low-temperature phase MnBi (P63/mmc) | r²SCAN | average atomic basin volume of manganese from Bader analysis: 15.2 Å³ | average atomic basin volume of bismuth from Bader analysis: 33.5 Å³
Y3MgPd8 (R3m) | r²SCAN | average atomic basin volume of yttrium from Bader analysis: 15.6 Å³ | average atomic basin volume of magnesium from Bader analysis: 7.5 Å³ | average atomic basin volume of palladium from Bader analysis: 20.6 Å³
ScRuRhSi2 (I-4m2) | r²SCAN | average atomic basin volume of scandium from Bader analysis: 11.5 Å³ | average atomic basin volume of ruthenium from Bader analysis: 19.8 Å³ | average atomic basin volume of rhodium from Bader analysis: 19.5 Å³ | average atomic basin volume of silicon from Bader analysis: 13.5 Å³
ScIr3Al2 (P4/mmm) | r²SCAN | average atomic basin volume of scandium from Bader analysis: 9.2 Å³ | average atomic basin volume of iridium from Bader analysis: 22.9 Å³ | average atomic basin volume of aluminum from Bader analysis: 4.4 Å³
Li6CaCl8 (Fm-3m) | r²SCAN | average atomic basin volume of lithium from Bader analysis: 3.8 Å³ | average atomic basin volume of calcium from Bader analysis: 12.0 Å³ | average atomic basin volume of chlorine from Bader analysis: 31.3 Å³
Ti4ZnAl11 (P4mm) | r²SCAN | average atomic basin volume of titanium from Bader analysis: 12.1 Å³ | average atomic basin volume of zinc from Bader analysis: 17.2 Å³ | average atomic basin volume of aluminum from Bader analysis: 16.6 Å³
CaNi3P2 (C2/m) | r²SCAN | average atomic basin volume of calcium from Bader analysis: 11.7 Å³ | average atomic basin volume of nickel from Bader analysis: 11.8 Å³ | average atomic basin volume of phosphorus from Bader analysis: 16.6 Å³
Ca3MgZn4 (P4/mmm) | r²SCAN | average atomic basin volume of calcium from Bader analysis: 15.2 Å³ | average atomic basin volume of magnesium from Bader analysis: 7.7 Å³ | average atomic basin volume of zinc from Bader analysis: 31.8 Å³
GeO2 (I-4m2) | r²SCAN | average atomic basin volume of germanium from Bader analysis: 8.0 Å³ | average atomic basin volume of oxygen from Bader analysis: 18.6 Å³
RbLiThCl6 (P-31c) | r2SCAN+rVV10 | average atomic basin volume of rubidium from Bader analysis: 28.9 Å³ | average atomic basin volume of lithium from Bader analysis: 3.7 Å³ | average atomic basin volume of thorium from Bader analysis: 20.2 Å³ | average atomic basin volume of chlorine from Bader analysis: 35.8 Å³
Sc2CrGaC (P4/mmm) | r²SCAN | average atomic basin volume of scandium from Bader analysis: 11.0 Å³ | average atomic basin volume of chromium from Bader analysis: 14.8 Å³ | average atomic basin volume of gallium from Bader analysis: 28.6 Å³ | average atomic basin volume of carbon from Bader analysis: 14.6 Å³
Zr3Ti2Co4 (C2/m) | r²SCAN | average atomic basin volume of zirconium from Bader analysis: 15.3 Å³ | average atomic basin volume of titanium from Bader analysis: 11.3 Å³ | average atomic basin volume of cobalt from Bader analysis: 18.7 Å³
ScIn3F6 (I4/m) | r²SCAN | average atomic basin volume of scandium from Bader analysis: 8.1 Å³ | average atomic basin volume of indium from Bader analysis: 27.8 Å³ | average atomic basin volume of fluorine from Bader analysis: 15.5 Å³
Ca3IrZn (P21/c) | r²SCAN | average atomic basin volume of calcium from Bader analysis: 16.7 Å³ | average atomic basin volume of iridium from Bader analysis: 42.8 Å³ | average atomic basin volume of zinc from Bader analysis: 37.9 Å³
Cu2AgZn2Ga2 (C2/m) | r²SCAN | average atomic basin volume of copper from Bader analysis: 13.0 Å³ | average atomic basin volume of silver from Bader analysis: 18.1 Å³ | average atomic basin volume of zinc from Bader analysis: 13.0 Å³ | average atomic basin volume of gallium from Bader analysis: 15.3 Å³
TiTaMo (P3m1) | r²SCAN | average atomic basin volume of titanium from Bader analysis: 10.9 Å³ | average atomic basin volume of tantalum from Bader analysis: 18.9 Å³ | average atomic basin volume of molybdenum from Bader analysis: 20.4 Å³
Mg2Cd3TeS4 (I-4m2) | r2SCAN+rVV10 | average atomic basin volume of magnesium from Bader analysis: 6.5 Å³ | average atomic basin volume of cadmium from Bader analysis: 21.5 Å³ | average atomic basin volume of tellurium from Bader analysis: 41.0 Å³ | average atomic basin volume of sulfur from Bader analysis: 34.5 Å³
TaCrIr2 (P4/mmm) | r²SCAN | average atomic basin volume of tantalum from Bader analysis: 12.2 Å³ | average atomic basin volume of chromium from Bader analysis: 9.8 Å³ | average atomic basin volume of iridium from Bader analysis: 18.7 Å³
Sc2Mn3Si5 (Ibam) | r²SCAN | average atomic basin volume of scandium from Bader analysis: 10.7 Å³ | average atomic basin volume of manganese from Bader analysis: 13.0 Å³ | average atomic basin volume of silicon from Bader analysis: 16.4 Å³
KSrFeCmO6 (F-43m) | r2SCAN+U | average atomic basin volume of potassium from Bader analysis: 16.0 Å³ | average atomic basin volume of strontium from Bader analysis: 16.8 Å³ | average atomic basin volume of iron from Bader analysis: 7.0 Å³ | mean Bader volume per curium atom: 13.5 Å³ | average atomic basin volume of oxygen from Bader analysis: 13.2 Å³
Sr2NiPt2 (Immm) | r²SCAN | average atomic basin volume of strontium from Bader analysis: 18.7 Å³ | average atomic basin volume of nickel from Bader analysis: 19.2 Å³ | average atomic basin volume of platinum from Bader analysis: 27.1 Å³
As2P (Cm) | r2SCAN+rVV10 | average atomic basin volume of arsenic from Bader analysis: 22.9 Å³ | average atomic basin volume of phosphorus from Bader analysis: 23.1 Å³
Dy6CoTe2 (P-62m) | r2SCAN+rVV10 | average atomic basin volume of dysprosium from Bader analysis: 21.8 Å³ | average atomic basin volume of cobalt from Bader analysis: 27.9 Å³ | average atomic basin volume of tellurium from Bader analysis: 36.5 Å³
CaLaAuGe (F-43m) | r²SCAN | average atomic basin volume of calcium from Bader analysis: 14.2 Å³ | average atomic basin volume of lanthanum from Bader analysis: 22.9 Å³ | average atomic basin volume of gold from Bader analysis: 31.7 Å³ | average atomic basin volume of germanium from Bader analysis: 32.8 Å³